Simulation summary

Ru3Ni5 (space group Cmmm) by MACE-MPA-0 (machine-learned potential) → incompressibility 230 GPa